When Magnéli phase V5O9 in P-1 is calculated with hybrid DFT (HSE06), the E (HSE06) is 246 GPa, the HSE06 shear modulus G is 95 GPa and the incompressibility is 193.3 GPa.